Calculated properties

Q: What does r²SCAN+rVV10 give for Ag₂BaGeSeS₃ (P1, #1)?
A: The S_vib at 50 K is 58.4 J/(mol K), the S_vib at 100 K is 132.8 J/(mol K), the S_vib at 200 K is 240.0 J/(mol K), the S_vib at 298 K is 312.0 J/(mol K), the S_vib at 600 K is 446.4 J/(mol K) and the S_vib at 1000 K is 547.2 J/(mol K).